When GdCoPbSi2 (C2) is calculated with PET-OMat-S (machine-learned potential), the unit cell volume is 194.3 Å³ and the number of formula units Z is 2.
When PbSnAu2Ag2O4 (C2) is calculated with PBEsol+D3(BJ)+U, the volume of the unit cell is 316.7 Å³ and the number of formula units Z is 2.
When VSi2 (I4/mmm) is calculated with r2SCAN, the cell volume is 75.30 Å³ and the number of formula units Z is 2.
We ran TM on CuPtHfSi2 (I-4m2) and found that its unit cell volume (10 atoms) is 146.8 Å³.